{"formula": "AlAu2Ti3", "sg": "P4/mmm", "xc": "DFT (r2SCAN)", "ΔE_hull [meV/atom]": 64, "energy of cohesion [eV atom⁻¹]": 4.52, "DOS at E_F [per eV per atom]": 0.56, "band value of the electronic specific heat coefficient [mJ/(mol K²)]": 7.98, "crystal density [g/cm3]": 9.37, "formation enthalpy with spin-orbit coupling [eV atom⁻¹]": -0.467}
{"formula": "Sr2Pt4GaSb3", "sg": "P-4m2", "xc": "DFT (r2SCAN)", "ΔE_hull [meV/atom]": 28, "energy of cohesion [eV atom⁻¹]": 4.56, "DOS at E_F [per eV per atom]": 0.49, "band value of the electronic specific heat coefficient [mJ/(mol K²)]": 11.5, "crystal density [g/cm3]": 10.32, "formation enthalpy with spin-orbit coupling [eV atom⁻¹]": -0.850}
{"formula": "Ga2Ni4ScTa", "sg": "Amm2", "xc": "PBEsol+DMFT", "Sommerfeld coefficient γ [mJ/(mol K²)]": 14.176}
{"formula": "CMgZr2", "sg": "P6_3/mmc", "xc": "DFT (r2SCAN)", "ΔE_hull [meV/atom]": 29, "energy of cohesion [eV atom⁻¹]": 5.71, "DOS at E_F [per eV per atom]": 0.72, "band value of the electronic specific heat coefficient [mJ/(mol K²)]": 6.76, "crystal density [g/cm3]": 4.75}
{"formula": "V8Mo", "sg": "I4/mmm", "xc": "DFT (r2SCAN)", "ΔE_hull [meV/atom]": 14, "energy of cohesion [eV atom⁻¹]": 4.81, "DOS at E_F [per eV per atom]": 1.32, "band value of the electronic specific heat coefficient [mJ/(mol K²)]": 27.90, "crystal density [g/cm3]": 6.82}
{"formula": "Hf4PdRu3", "sg": "Pmmm", "xc": "DFT (r2SCAN)", "ΔE_hull [meV/atom]": 57, "energy of cohesion [eV atom⁻¹]": 6.82, "DOS at E_F [per eV per atom]": 0.63, "band value of the electronic specific heat coefficient [mJ/(mol K²)]": 11.92, "crystal density [g/cm3]": 13.6, "formation enthalpy with spin-orbit coupling [eV atom⁻¹]": -0.770}
{"formula": "ZnNi4O5", "sg": "Immm", "xc": "r2SCAN+U", "heat capacity C_v at 50 K [J/(mol K)]": 18, "heat capacity C_v at 100 K [J/(mol K)]": 77, "heat capacity C_v at 200 K [J/(mol K)]": 165, "heat capacity C_v at 298 K [J/(mol K)]": 203, "heat capacity C_v at 600 K [J/(mol K)]": 236, "heat capacity C_v at 1000 K [J/(mol K)]": 245}
{"formula": "Fe5Pt3", "sg": "C2/m", "xc": "DFT (r2SCAN)", "ΔE_hull [meV/atom]": 41, "energy of cohesion [eV atom⁻¹]": 5.28, "DOS at E_F [per eV per atom]": 0.73, "band value of the electronic specific heat coefficient [mJ/(mol K²)]": 13.76, "crystal density [g/cm3]": 13.24, "formation enthalpy with spin-orbit coupling [eV atom⁻¹]": -0.226}
{"formula": "CrF6Na", "sg": "Pnma", "xc": "r2SCAN+U", "50 K vibrational entropy [J/(mol K)]": 26.4, "100 K vibrational entropy [J/(mol K)]": 70.4, "200 K vibrational entropy [J/(mol K)]": 147.2, "298 K vibrational entropy [J/(mol K)]": 207.2, "600 K vibrational entropy [J/(mol K)]": 330.4, "1000 K vibrational entropy [J/(mol K)]": 428.0}
{"formula": "AlVO4", "sg": "P-1", "case": "element: V", "xc": "r2SCAN+U, harmonic", "ratio of upper to lower edge of the lowest phonon band gap (r2SCAN+U, 1 if no gap)": 1.03, "E_ZPE (r²SCAN+U) [meV/atom]": 85.2, "r2SCAN+U vibrational entropy S_vib at 298 K [J/(mol K)]": 89.4, "centroid of the V partial vibrational DOS (r2SCAN+U) [cm^-1]": 429, "average force constant of vanadium (r²SCAN+U) [N/m]": 810, "RMS displacement of V along one axis at 0 K (r2SCAN+U) [Å]": 0.0359}
{"formula": "AuBiLa", "sg": "R-3m", "xc": "r2SCAN+rVV10", "ΔE_hull [meV/atom]": 59, "energy of cohesion [eV atom⁻¹]": 4.45, "DOS at E_F [per eV per atom]": 0.26, "band value of the electronic specific heat coefficient [mJ/(mol K²)]": 1.86, "crystal density [g/cm3]": 10.42, "formation enthalpy with spin-orbit coupling [eV atom⁻¹]": -0.908}
{"formula": "Mg2RhSc", "sg": "I4/mmm", "xc": "DFT (r2SCAN)", "ΔE_hull [meV/atom]": 50, "energy of cohesion [eV atom⁻¹]": 3.71, "DOS at E_F [per eV per atom]": 0.37, "band value of the electronic specific heat coefficient [mJ/(mol K²)]": 3.52, "crystal density [g/cm3]": 4.23}
{"formula": "Co5Ga2Ti", "sg": "I4/mmm", "xc": "DFT (r2SCAN)", "ΔE_hull [meV/atom]": 97, "energy of cohesion [eV atom⁻¹]": 4.45, "DOS at E_F [per eV per atom]": 0.38, "band value of the electronic specific heat coefficient [mJ/(mol K²)]": 7.20, "crystal density [g/cm3]": 8.35}
{"formula": "Fe3Ir2Ni", "sg": "Cmmm", "xc": "DFT (r2SCAN)", "ΔE_hull [meV/atom]": 48, "energy of cohesion [eV atom⁻¹]": 5.61, "DOS at E_F [per eV per atom]": 0.50, "band value of the electronic specific heat coefficient [mJ/(mol K²)]": 7.14, "crystal density [g/cm3]": 13.35, "formation enthalpy with spin-orbit coupling [eV atom⁻¹]": -0.125}
{"formula": "AuNScTi2", "sg": "P4/mmm", "xc": "DFT (r2SCAN)", "ΔE_hull [meV/atom]": 35, "energy of cohesion [eV atom⁻¹]": 5.51, "DOS at E_F [per eV per atom]": 0.28, "band value of the electronic specific heat coefficient [mJ/(mol K²)]": 3.35, "crystal density [g/cm3]": 7.88, "formation enthalpy with spin-orbit coupling [eV atom⁻¹]": -1.205}
{"formula": "Ca2PtRhSi2", "sg": "P-4m2", "case": "periodic 1/1 multilayer", "xc": "PBEsol+DMFT", "Sommerfeld coefficient γ [mJ/(mol K²)]": 6.186}
{"formula": "Ag6BaSn4", "sg": "P-6m2", "xc": "DFT (r2SCAN)", "ΔE_hull [meV/atom]": 88, "energy of cohesion [eV atom⁻¹]": 3.05, "DOS at E_F [per eV per atom]": 0.42, "band value of the electronic specific heat coefficient [mJ/(mol K²)]": 11.0, "crystal density [g/cm3]": 8.20, "formation enthalpy with spin-orbit coupling [eV atom⁻¹]": -0.112}
{"formula": "Ca2RuSn3", "sg": "P6_3/mmc", "xc": "DFT (r2SCAN)", "ΔE_hull [meV/atom]": 71, "energy of cohesion [eV atom⁻¹]": 3.85, "DOS at E_F [per eV per atom]": 0.14, "band value of the electronic specific heat coefficient [mJ/(mol K²)]": 2.04, "crystal density [g/cm3]": 6.38, "formation enthalpy with spin-orbit coupling [eV atom⁻¹]": -0.476}
{"formula": "AlB5N6", "sg": "R3", "xc": "DFT (r2SCAN)", "lowest zone-center optical phonon frequency (negative if imaginary) [cm^-1]": 367.4, "linear CTE α_avg (300 K) [ppm/°C]": 2.177, "overall Grueneisen parameter (T = 300 K)": 0.899, "isobaric heat capacity at room temperature [J/(mol K)]": 118.26, "S at 298.15 K [J/(mol K)]": 55.12}
{"formula": "Sc4NiBi2", "sg": "I4/mcm", "xc": "DFT (r2SCAN)", "ΔE_hull [meV/atom]": 18, "energy of cohesion [eV atom⁻¹]": 4.26, "DOS at E_F [per eV per atom]": 0.18, "band value of the electronic specific heat coefficient [mJ/(mol K²)]": 2.94, "crystal density [g/cm3]": 6.60, "formation enthalpy with spin-orbit coupling [eV atom⁻¹]": -0.620}
{"formula": "CuZnW2O8", "sg": "P1", "xc": "DFT (r2SCAN)", "heat capacity C_v at 50 K [J/(mol K)]": 36, "heat capacity C_v at 100 K [J/(mol K)]": 94, "heat capacity C_v at 200 K [J/(mol K)]": 176, "heat capacity C_v at 298 K [J/(mol K)]": 222, "heat capacity C_v at 600 K [J/(mol K)]": 274, "heat capacity C_v at 1000 K [J/(mol K)]": 289}
{"formula": "ScTiCu4Al2", "sg": "P4/mmm", "xc": "PBEsol+DMFT", "Sommerfeld coefficient γ [mJ/(mol K²)]": 5.448}
{"formula": "SrMg2In3", "sg": "Cmcm", "xc": "DFT (r2SCAN)", "ΔE_hull [meV/atom]": 82, "energy of cohesion [eV atom⁻¹]": 2.36, "DOS at E_F [per eV per atom]": 0.33, "band value of the electronic specific heat coefficient [mJ/(mol K²)]": 4.62, "crystal density [g/cm3]": 4.81}
{"formula": "GeHfRu2", "sg": "P4/mmm", "xc": "PET-OMAD-S (machine-learned potential)", "S at 298.15 K [J/(mol K)]": 126.92}
{"formula": "F2O6S2Sn", "sg": "P2_1/c", "xc": "r2SCAN+rVV10", "heat capacity C_v at 50 K [J/(mol K)]": 62, "heat capacity C_v at 100 K [J/(mol K)]": 103, "heat capacity C_v at 200 K [J/(mol K)]": 152, "heat capacity C_v at 298 K [J/(mol K)]": 185, "heat capacity C_v at 600 K [J/(mol K)]": 236, "heat capacity C_v at 1000 K [J/(mol K)]": 258}
{"formula": "Si2Y6Zn", "sg": "Immm", "xc": "DFT (r2SCAN)", "ΔE_hull [meV/atom]": 24, "energy of cohesion [eV atom⁻¹]": 4.48, "DOS at E_F [per eV per atom]": 0.54, "band value of the electronic specific heat coefficient [mJ/(mol K²)]": 11.43, "crystal density [g/cm3]": 4.67}
{"formula": "AsBiCa2O6", "sg": "Cmc2_1", "xc": "DFT (r2SCAN)", "50 K vibrational entropy [J/(mol K)]": 20, "100 K vibrational entropy [J/(mol K)]": 64, "200 K vibrational entropy [J/(mol K)]": 152, "298 K vibrational entropy [J/(mol K)]": 223, "600 K vibrational entropy [J/(mol K)]": 374, "1000 K vibrational entropy [J/(mol K)]": 496}
{"formula": "O6PtSr2Zn", "sg": "P2_1/c", "xc": "DFT (r2SCAN)", "ΔE_hull [meV/atom]": 32, "energy of cohesion [eV atom⁻¹]": 4.58, "DOS at E_F [per eV per atom]": 0.38, "band value of the electronic specific heat coefficient [mJ/(mol K²)]": 8.9, "crystal density [g/cm3]": 7.11, "formation enthalpy with spin-orbit coupling [eV atom⁻¹]": -1.825}
{"formula": "Al2Si4Ta3", "sg": "C2", "xc": "DFT (r2SCAN)", "ΔE_hull [meV/atom]": 42, "energy of cohesion [eV atom⁻¹]": 5.93, "DOS at E_F [per eV per atom]": 0.16, "band value of the electronic specific heat coefficient [mJ/(mol K²)]": 3.42, "crystal density [g/cm3]": 8.70, "formation enthalpy with spin-orbit coupling [eV atom⁻¹]": -0.409}
{"formula": "antiperovskite Mn3NPd", "sg": "Pm-3m", "xc": "DFT (r2SCAN)", "50 K vibrational entropy [J/(mol K)]": 10.0, "100 K vibrational entropy [J/(mol K)]": 40.5, "200 K vibrational entropy [J/(mol K)]": 96.0, "298 K vibrational entropy [J/(mol K)]": 137.0, "600 K vibrational entropy [J/(mol K)]": 217.5, "1000 K vibrational entropy [J/(mol K)]": 279.5}
{"formula": "Al2InPt8", "sg": "C2/m", "xc": "DFT (r2SCAN)", "ΔE_hull [meV/atom]": 81, "energy of cohesion [eV atom⁻¹]": 5.60, "DOS at E_F [per eV per atom]": 0.57, "band value of the electronic specific heat coefficient [mJ/(mol K²)]": 14.9, "crystal density [g/cm3]": 16.95, "formation enthalpy with spin-orbit coupling [eV atom⁻¹]": -0.562}
{"formula": "Al2RuTi", "sg": "F-43m", "xc": "PET-OMAD-S (machine-learned potential)", "lowest zone-center optical phonon frequency (negative if imaginary) [cm^-1]": 162.6, "linear CTE α_avg (300 K) [ppm/°C]": 11.07, "overall Grueneisen parameter (T = 300 K)": 1.997, "isobaric heat capacity at room temperature [J/(mol K)]": 90.36, "S at 298.15 K [J/(mol K)]": 105.44}